Simulation summary

[DFT (PBEsol)] Si3Ge2Sn (space group I-4m2), at 2 GPa: cell volume per atom = 22 Å3/atom